Computed values

Q: What does DFT-r2SCAN give for C15 ZrMo2 in Fd-3m (at 5 GPa)?
A: The total EPC strength λ is 0.292 and the mean free path of electrons at 300 K is 10.09 nm.